First-principles data

β-NbPt3; r²SCANh; unit cell volume: 248.2 Å³; number of formula units Z: 4; volume per atom: 15.51 Å³
calcium telluride (CaTe) (space group P63/mmc, #194); HSE12; cell volume V (Z = 2): 131.1 Å³
RbN (space group P21/m, #11); DFT-r2SCAN; volume of the conventional unit cell (Z = 16): 1231 Å³
C4H8N2O2Se (space group P-1, #2); rVV10; cell volume: 327.9 Å³; number of atoms in the cell: 34
Ca7Sb3ON (space group Cmcm); r²SCAN+rVV10; unit cell volume (48 atoms): 1160 Å³
LuSbO4 (space group Cmmm); DFT-PBEsol; unit-cell volume (12 atoms): 154.6 Å³
Cu2CoSiO5 (space group C2/c, #15); r²SCAN+U; cell volume V (36 atoms): 385.6 Å³
Fe2Co3Si3 (space group Amm2, #38); DFT (LDA); cell volume V (Z = 2): 160.7 Å³
VSiF7 (space group C2/c); r²SCAN+U; volume of the conventional unit cell (36 atoms): 453.6 Å³
Sr6ZnGa (space group Cmmm, #65); SevenNet-l3i5 (machine-learned potential); cell volume V: 693.4 Å³; number of atoms in the cell: 16
HfNbTi2O8 (space group Pmmm, #47); MACE-MPA-0 (machine-learned potential); conventional cell volume (Z = 1): 140.1 Å³
Ni2Ru (space group Immm); DFT-r2SCAN; volume of the unit cell: 70.02 Å³; number of atoms in the cell: 6
Cu3Sn2Pb (space group R32, #155); DFT-PBEsol; volume of the unit cell (hexagonal axes): 681.9 Å³; number of formula units Z: 6
Pb3GeTeSe3 (space group Cm, #8); PET-MAD-S 1.6 (machine-learned potential); conventional cell volume: 491.1 Å³; number of formula units Z: 2
ZrTi3Fe4H4 (space group Fmm2, #42); PET-OMat-S (machine-learned potential); unit-cell volume: 476.9 Å³; number of formula units Z: 4; volume per atom: 9.936 Å³
GaRh3 (space group I4/mmm, #139); PET-OMAD-S (machine-learned potential); cell volume (8 atoms): 108.1 Å³
Zn6S4SeTe (space group P3m1, #156); DFT (LDA); cell volume V (12 atoms): 246.7 Å³; volume per atom: 20.56 Å³
Nb5N6 (space group P63/mcm, #193); DFT-PBE; cell volume: 245.9 Å³; number of atoms in the cell: 22
Si3GeC2 (space group Cmc21); DFT (LDA); cell volume V: 312.1 Å³; number of formula units Z: 4
ordered PbGe0.5Sn0.5 (space group P-4m2, #115); DFT-PBEsol; conventional cell volume (4 atoms): 139.0 Å³
BiSb3Se2Te4 (space group R3m, #160); r²SCAN+D3(BJ); unit cell volume (hexagonal axes): 941.3 Å³; number of formula units Z: 3
Ni4Au3Al (space group Fmmm, #69); PET-OMat-S (machine-learned potential); volume of the unit cell: 438.4 Å³; number of formula units Z: 4; volume per atom: 13.70 Å³
ScPd4ZnInGa (space group Immm, #71); DFT-r2SCAN; unit cell volume: 510.3 Å³; number of atoms in the cell: 32; volume per atom: 15.95 Å³
L10 PtFe (space group P4/mmm); DFT-PBEsol (remark: not the ground state); volume of the unit cell (2 atoms): 26.63 Å³; volume per atom: 13.32 Å³